{"compound": "W8Pt", "space_group": "I4/mmm", "method": "DFT (r2SCAN)", "unit cell volume (18 atoms) [Å³]": 287.7}
{"compound": "ordered Cs0.75Rb0.25F2", "space_group": "Immm", "method": "hybrid DFT (HSE06)", "unit cell volume (24 atoms) [Å³]": 512.0, "volume per atom [Å³]": 21.33}
{"compound": "ordered GaP0.8As0.2", "space_group": "I-4", "method": "DFT (PBEsol)", "unit cell volume [Å³]": 411.6, "number of atoms in the cell": 20}
{"compound": "Ag2AuCsS2", "space_group": "C2/m", "method": "r²SCAN+rVV10", "unit cell volume (Z = 2) [Å³]": 339.2}